DFT results

intermetallic Ag3In in Pmm2 was studied in r²SCAN, where its volume of the conventional unit cell equals 73.80 Å³ and its number of formula units Z equals 1.
Within r²SCAN, the samarium indium sulfide Sm3InS6 in Pnnm is found to have a volume of the conventional unit cell of 898.8 Å³ and a number of formula units Z of 4.
Within r²SCAN, LaScCu2O2Te2 in P4mm is found to have a volume of the conventional unit cell of 149.8 Å³, a number of atoms in the cell of 8 and a volume per atom of 18.73 Å³.
B2 MnPd in Pm-3m was studied in TM (remark: not the ground state), where its volume of the conventional unit cell equals 29.33 Å³ and its number of formula units Z equals 1.
Within AFQMC, cubic boron nitride is found to have a volume of the conventional unit cell of 46.96 Å³, a number of atoms in the cell of 8 and a volume per atom of 5.870 Å³.
Within HSE, In4P2NSb in Pmm2 is found to have a volume of the conventional unit cell of 196.2 Å³ and a number of atoms in the cell of 8.
Within vdW-DF2, orthorhombic zinc monoarsenide is found to have a volume of the conventional unit cell of 377.9 Å³ and a number of atoms in the cell of 16.
Within SevenNet-l3i5 (machine-learned potential), the gold gallium germanide Au2GaGe2 in Cmc21 is found to have a volume of the conventional unit cell (20 atoms) of 428.9 Å³.
Within BEEF-vdW, Li4CuNCl2 in Immm is found to have a volume of the conventional unit cell of 254.6 Å³ and a number of formula units Z of 2.
Within PET-MAD-S 1.6 (machine-learned potential), intermetallic TaAg3 in P4/nmm is found to have a volume of the conventional unit cell (Z = 2) of 140.1 Å³.
Mg5ZnS2Se2Te2 in P1 was studied in vdW-DF3-opt1, where its volume of the conventional unit cell (12 atoms) equals 315.3 Å³ and its volume per atom equals 26.28 Å³.
Within HSE, MgHg2Zn3Se6 in P3m1 is found to have a volume of the conventional unit cell (Z = 1) of 309.0 Å³.